DFT results

formula, space group, theory, volume of the conventional unit cell (Z = 2) [Å³], volume per atom [Å³]
rutile vanadium dioxide, P4₂/mnm, DFT-PBEsol, 57.84, 9.640